First-principles data

Formula  Symmetry  Functional  Result
SnGeS$_2$  Pm, no. 6  r2SCAN+rVV10  cell volume 93.04 Å³; number of formula units Z 1; volume per atom 23.26 Å³
Ti$_3$N  R$\bar{3}$c, no. 167  vdW-DF3-opt2  cell volume (hexagonal axes, Z = 6) 326.4 Å³
GaSc$_2$N$_3$  P$\bar{3}$m1, no. 164  PBE  cell volume 65.35 Å³; number of atoms in the cell 6
Mg2Ag5  C2/m  PBE  cell volume (14 atoms) 252.6 Å³
Ag$_2$HgBi  F$\bar{4}$3m, no. 216  PET-MAD-S 1.6 (machine-learned potential)  cell volume (16 atoms) 363.5 Å³
La$_4$Ga$_9$Ge  Amm2, no. 38  r2SCAN  cell volume 624.1 Å³; number of formula units Z 2
MgCdZn$_2$Te$_4$  I$\bar{4}$2m, no. 121  HSE06  cell volume 507.2 Å³; number of atoms in the cell 16; volume per atom 31.70 Å³
Nb$_8$Hf  I4/mmm, no. 139  LDA  cell volume (Z = 2) 315.5 Å³; volume per atom 17.53 Å³
SrPdTl  P$\bar{6}$2m, no. 189  r2SCAN  cell volume 229.1 Å³; number of atoms in the cell 9
Sr$_2$Ce$_2$O$_5$  Cmcm, no. 63  r2SCANh  cell volume 610.6 Å³; number of formula units Z 4; volume per atom 16.96 Å³
In2GeSiO7  Cm  LDA  cell volume (22 atoms) 265.7 Å³
Cd$_4$HgO$_5$  I4/m, no. 87  LDA  cell volume 255.8 Å³; number of formula units Z 2; volume per atom 12.79 Å³
K3AgAu2Cl9  P-3m1  r2SCAN+rVV10  cell volume 383.2 Å³; number of formula units Z 1; volume per atom 25.55 Å³
CaLuSeS  P4mm, no. 99  r2SCAN  cell volume (8 atoms) 177.3 Å³; volume per atom 22.17 Å³
Ti$_2$Ni$_2$GeSi  P4mm, no. 99  PBEsol  cell volume 80.18 Å³; number of formula units Z 1; volume per atom 13.36 Å³
Cs$_4$ZnAsP  R3m, no. 160  LDA  cell volume (hexagonal axes, Z = 3) 838.3 Å³; volume per atom 39.92 Å³